Simulation summary

r2SCAN gives Mg₈RhTi₃₁N₄₀ (space group P4/m) a magnetic moment of 0.00 μB/formula unit. r2SCAN predicts that OsTeSe (space group Pmn2₁) has a magnetic moment of 0.00 μB/formula unit. r2SCAN+rVV10 predicts that Ti₂SiS₅ (space group P1) has a magnetic moment of 0.37 μB/formula unit. r2SCAN+D4 gives GeSi4As (space group R-3m) a magnetic moment of 0.00 μB/formula unit. r2SCAN gives NiIrSi₄ (space group I4₁/amd) a magnetic moment of 0.00 μB/formula unit. r2SCAN predicts that MgSe2 (space group Pnnm) has a magnetic moment of 0.00 μB/formula unit. r2SCAN+U predicts that LiCoFe4O8 (space group R3m) has a magnetic moment of 6.00 μB/formula unit. r2SCAN+U gives Mg₁₂Cd₂Zn₄Ni₃O₂₁ (space group Cm) a magnetic moment of 0.00 μB/formula unit. r2SCAN gives ZrNbSi (space group I4/mmm) a magnetic moment of 0.00 μB/formula unit. OFR2 gives Co₃Si (space group Pm3̄m) a magnetic moment of 1.02 μB/formula unit. PBE predicts that KMnI₄ (space group R3̄) has a magnetic moment of 4.00 μB/formula unit. r2SCAN predicts that TiTaMn₄ (space group F4̄3m) (remark: doubtful; other calculations of this phase find no net moment) has a magnetic moment of 5.38 μB/formula unit. PBE gives Cr₂FeC (space group Pnma) a magnetic moment of 0.00 μB/formula unit. r2SCAN+U predicts that MnRuO₄ (space group I4₁md) (remark: the magnetic order is undecided) has a magnetic moment of 0.00 μB/formula unit. LDA predicts that VPtS₂Se₂ (space group P2/m) (remark: another spin order may be lower) has a magnetic moment of 1.15 μB/formula unit. r2SCAN+rVV10 predicts that Ca₃As₂ (space group P3̄m1) has a magnetic moment of 0.00 μB/formula unit. r2SCAN predicts that Ti₂CO (space group Fd3̄m) has a magnetic moment of 0.00 μB/formula unit. r2SCAN predicts that RaLa₉Ge₂S₈ (space group P4/nmm) has a magnetic moment of 0.00 μB/formula unit. r2SCAN predicts that Mg₂NiPtSn₂ (space group P4̄m2) has a magnetic moment of 0.00 μB/formula unit. r2SCAN gives SrLaFeRuO6 (space group P21) a magnetic moment of 0.00 μB/formula unit. r2SCAN+rVV10 gives GdAg₁₅Hg₈CdGe₇Te₁₆Se₁₆ (space group P1) (remark: the magnetic order is undecided) a magnetic moment of 7.00 μB/formula unit. r2SCAN predicts that Mo₂CoNiPt₃ (space group Pmmn) (remark: the magnetic order is undecided) has a magnetic moment of 2.61 μB/formula unit. r2SCAN gives Co₆BGe₂ (space group P6̄2m) (remark: another spin order may be lower) a magnetic moment of 7.32 μB/formula unit. r2SCAN predicts that CuCrSe2 (space group R3m) has a magnetic moment of 0.00 μB/formula unit. r2SCAN+rVV10 gives double perovskite Cs₂NaBiBr₆ a magnetic moment of 0.00 μB/formula unit. r2SCAN gives Y₃Ga₅Si (space group P6̄2m) a magnetic moment of 0.00 μB/formula unit. r2SCAN+U gives Mn₂Rh₂O₇ (space group Fd3̄m) a magnetic moment of 6.00 μB/formula unit. r2SCAN0 gives LiBeF₃ (space group I4₁/a) a magnetic moment of 0.00 μB/formula unit. r2SCAN predicts that ScZr₃C₂ (space group R3̄m) has a magnetic moment of 0.00 μB/formula unit. HSE06 predicts that FeGe3Se2Te2 (space group Cm) (remark: not the ground state; doubtful: it relaxed to a cell whose proportions differ from the given one's by over 8%) has a magnetic moment of 4.0 μB/formula unit. r2SCAN predicts that L21 VMn₂Al (remark: doubtful) has a magnetic moment of 2.01 μB/formula unit. r2SCAN predicts that FeCoRh4Ga2 (space group P4/mmm) has a magnetic moment of 7.08 μB/formula unit.